Computed values

a-Te-Sb-Ag (33.6 at.% Sb and 3.9 at.% Ag, balance Te); r2SCAN+rVV10 (remark: a learned potential made the glass; its conductivities tend to be high); amorphous limit of thermal conductivity (Cahill–Pohl) at room temperature: 0.23 W/m-K; high-T Cahill-Watson-Pohl minimum thermal conductivity: 0.23 W/m-K; longitudinal sound speed c$_L$: 2.14 km s⁻¹; transverse sound speed c$_T$: 1.13 km s⁻¹
amorphous silicon zinc lanthanum oxide (Si$_{0.58}$Zn$_{0.27}$La$_{0.15}$O$_{1.655}$); r2SCAN+rVV10 (remark: a learned potential made the glass); amorphous limit of thermal conductivity (Cahill–Pohl) at room temperature: 0.94 W/m-K; high-T Cahill-Watson-Pohl minimum thermal conductivity: 1.1 W/m-K; longitudinal sound speed c$_L$: 5.10 km s⁻¹; transverse sound speed c$_T$: 2.82 km s⁻¹